Crystal	Symmetry	Case	Method	Remark	Result
Ti4SiC2Sb	P-6m2	neutral Ti-on-Sb antisite, 32-atom cell	MS-B86bl	-	electronic DOS in a window of about ±0.4 eV centered on the Fermi energy 0.527 states/eV per atom
Ni2MoGe3	Pmc21	Al substituting for Ge (next to 4 Mo and 2 Ni), 1 in 12	HSE06	-	electronic DOS in a window of about ±0.4 eV centered on the Fermi energy 0.202 states/eV per atom
IrLaSr	P3m1, no. 156	-	r2SCAN+SOC	-	electronic DOS in a window of about ±0.4 eV centered on the Fermi energy 0.520 states/eV per atom
Cu₂AgNi	I4/mmm, no. 139	-	MGGAC	-	electronic DOS in a window of about ±0.4 eV centered on the Fermi energy 0.551 states/eV per atom
Pd2AuZn	Cmmm	-	r2SCAN	-	electronic DOS in a window of about ±0.4 eV centered on the Fermi energy 0.255 states/eV per atom
Cu₄Pd₃	R-3, no. 148	-	HSE06	doubtful	electronic DOS in a window of about ±0.4 eV centered on the Fermi energy 0.179 states/eV per atom
Zn₂Au₂LaMg	C2/m, no. 12	-	vdW-DF3-opt1	-	electronic DOS in a window of about ±0.4 eV centered on the Fermi energy 0.572 states/eV per atom
In₉AgNi₅	P31m, no. 157	-	r2SCAN	-	electronic DOS in a window of about ±0.4 eV centered on the Fermi energy 0.291 states/eV per atom
Al₂RuNb	P4/mmm, no. 123	cadmium at the aluminum position, 25% Cd doping	mBEEF	-	electronic DOS in a window of about ±0.4 eV centered on the Fermi energy 0.635 states/eV per atom
Ga₆PtNiCo₄	I4/mmm, no. 139	external pressure of 15 GPa	r2SCAN+SOC	-	electronic DOS in a window of about ±0.4 eV centered on the Fermi energy 0.342 states/eV per atom
Al₂W₂S₃O₅	P1, no. 1	-	LDA	-	electronic DOS in a window of about ±0.4 eV centered on the Fermi energy 0.345 states/eV per atom
Zn₂Pd₃Ti	P4/mmm, no. 123	-	LDA	-	electronic DOS in a window of about ±0.4 eV centered on the Fermi energy 0.558 states/eV per atom; largest on-site spin moment 0.000 μ_B
W₃TaS₄Se₄	Imm2, no. 44	neutral tantalum interstitial, 24-atom simulation cell	LDA	-	electronic DOS in a window of about ±0.4 eV centered on the Fermi energy 0.288 states/eV per atom
WLi₂F₆	P-31m, no. 162	P-31m-type order, 67% pairs of dissimilar atoms	OFR2	doubtful: the average over energy may be far from the value at the Fermi level itself, and can even change the other way	electronic DOS in a window of about ±0.4 eV centered on the Fermi energy 0.900 states/eV per atom
PdSn6Bi2	P31m	Pb substituting for Bi, 1 in 6	r2SCAN-L	-	electronic DOS in a window of about ±0.4 eV centered on the Fermi energy 0.442 states/eV per atom
BiIn₂Mg	P4/mmm, no. 123	neutral bismuth-on-indium antisite defect, 32-atom simulation cell	HSE12s	-	electronic DOS in a window of about ±0.4 eV centered on the Fermi energy 0.385 states/eV per atom
VSeS	P-3m1	2 + 2 superlattice	r2SCAN+D3(BJ)	-	electronic DOS in a window of about ±0.4 eV centered on the Fermi energy 0.648 states/eV per atom
Al₈Co₄Sc	Immm, no. 71	mercury at the aluminum position (next to 5 Al, 4 Co and 1 Sc), on 1 of 16 sublattice sites	r2SCAN+SOC	-	electronic DOS in a window of about ±0.4 eV centered on the Fermi energy 0.653 states/eV per atom
CTi₂	P-3m1, no. 164	-	r2SCAN	-	electronic DOS in a window of about ±0.4 eV centered on the Fermi energy 0.781 states/eV per atom; Drude plasma energy ħω_p averaged over directions 3.499 eV; basal-plane Drude plasma energy ħω_p 3.851 eV; Drude plasma frequency for light polarized along c 2.661 eV; direction-averaged ρλ 14.22 10⁻¹⁶ Ω m²; basal-plane resistivity scaling figure of merit (ρ0λ) 11.70 10⁻¹⁶ Ω m²
Ir3SiO8	Immm	on the lattice of Ir3RuO8	r2SCAN	-	electronic DOS in a window of about ±0.4 eV centered on the Fermi energy 0.424 states/eV per atom
SnGa₂Y₅	Fmmm, no. 69	neutral missing yttrium atom (3-fold site), 32-atom simulation cell	LDA	-	electronic DOS in a window of about ±0.4 eV centered on the Fermi energy 0.988 states/eV per atom
Rh₆NdGe₄	P-6m2, no. 187	-	LDA (VWN)	-	electronic DOS in a window of about ±0.4 eV centered on the Fermi energy 1.970 states/eV per atom